DFT results

Formula	Symmetry	System	Method	Remark	Result
vanadium molybdenum silicide V$_3$Mo$_3$Si$_2$	R32, no. 155	-	DFT-r2SCAN	-	average DOS within approximately ±0.2 eV of the Fermi level 0.392 states/eV per atom
Ag-In compound Ag$_7$In$_6$	R-3m, no. 166	(10-11) slab, 14.4 Å thin film	DFT-HSE06	-	average DOS within approximately ±0.2 eV of the Fermi level 0.238 states/eV per atom
W-Pt compound WPt	Pmma, no. 51	-	r2SCAN+SOC	-	average DOS within approximately ±0.2 eV of the Fermi level 0.586 states/eV per atom; average electron speed at the Fermi level 4.087 10⁵ m/s
Au4Sn	I4/m	-	AM05	-	average DOS within approximately ±0.2 eV of the Fermi level 0.312 states/eV per atom
rubidium molybdenum bromide Rb$_2$MoBr$_6$	Fm-3m, no. 225	-	DFT-HSE06	-	average DOS within approximately ±0.2 eV of the Fermi level 0.596 states/eV per atom; electron spin polarization in an energy window around E$_F$ 100 %; largest on-site spin moment 1.594 μ_B
Mg$_2$TeH$_2$	I4/mmm, no. 139	-	r2SCAN-L	-	average DOS within approximately ±0.2 eV of the Fermi level 0.123 states/eV per atom
Hg-Fe-Rh-Al compound HgFeRh$_4$Al$_2$	P4/mmm, no. 123	-	DFT-r2SCAN	-	average DOS within approximately ±0.2 eV of the Fermi level 0.205 states/eV per atom; electron spin polarization in an energy window around E$_F$ -19.14 %; VRH shear modulus G 83.85 GPa; VRH-averaged elastic modulus E 221.0 GPa; elastic tensor component C$_{11}$ 318.2 GPa; elastic tensor component C$_{12}$ 124.9 GPa
Hf-Ti-Mo-Au compound HfTiMoAu	P4mm, no. 99	-	WC	doubtful	average DOS within approximately ±0.2 eV of the Fermi level 0.775 states/eV per atom
La-Ca-Cu-Ga compound LaCaCu$_2$Ga$_2$	P-3m1, no. 164	in the SrCaCu$_2$Ga$_2$ lattice	vdW-DF3-opt1	-	average DOS within approximately ±0.2 eV of the Fermi level 0.935 states/eV per atom
Y$_2$Ta$_2$GeSi	P4mm, no. 99	-	SCAN	-	average DOS within approximately ±0.2 eV of the Fermi level 0.951 states/eV per atom
Cu$_2$CoSiSe$_2$Te$_2$	C2, no. 5	-	DFT-PBEsol	not the ground state	average DOS within approximately ±0.2 eV of the Fermi level 0.589 states/eV per atom; electron spin polarization in an energy window around E$_F$ -36.33 %; largest on-site spin moment 1.714 μ_B
Pb-Sn-Bi compound PbSnBi$_2$	Fm-3m, no. 225	-	PBEsol+D3	-	average DOS within approximately ±0.2 eV of the Fermi level 0.658 states/eV per atom; average electron speed at the Fermi level 10.33 10⁵ m/s
La-In-Sn compound La$_6$InSn$_2$	P-62m, no. 189	(10-10) slab, 15.0 Å thin film	DFT-r2SCAN	-	average DOS within approximately ±0.2 eV of the Fermi level 1.417 states/eV per atom
iridium silicide IrSi$_2$	Fm-3m, no. 225	in the CoSi$_2$ lattice	rSCAN	-	average DOS within approximately ±0.2 eV of the Fermi level 0.222 states/eV per atom; average electron speed at the Fermi level 11.55 10⁵ m/s
Nb-Ni-Zn compound NbNi$_2$Zn$_3$	P4/mmm, no. 123	-	DFT-HSE06	-	average DOS within approximately ±0.2 eV of the Fermi level 0.356 states/eV per atom
TiCo7	P-6m2	-	v2-sregTM	doubtful	average DOS within approximately ±0.2 eV of the Fermi level 1.011 states/eV per atom; electron spin polarization in an energy window around E$_F$ -61.81 %; largest on-site spin moment 1.614 μ_B